DFT results

## Rh$_4$As$_4$SeS$_3$ [No. 8]
r2SCAN results
mean distance from S to its 4 nearest neighbours: 2.411 Å
mean distance from Se to its 4 nearest neighbours: 2.460 Å